Calculated properties

Task: estimate the MACE-MPA-0 (machine-learned potential) result for BaH2CdO2Cl2 [P3m1].
Answer: volume of the unit cell 152.5 Å³, number of formula units Z 1 and volume per atom 19.06 Å³

Task: estimate the GGA-PBEsol result for HfNb2P [Cmcm].
Answer: volume of the unit cell (16 atoms) 272.0 Å³

Task: estimate the r2SCAN-L result for B11 TiAg.
Answer: volume of the unit cell 69.52 Å³ and number of atoms in the cell 4

Q: What does r²SCAN give for BiMgRuO6 [P-31c]?
A: The volume of the unit cell is 214.0 Å³ and the number of formula units Z is 2.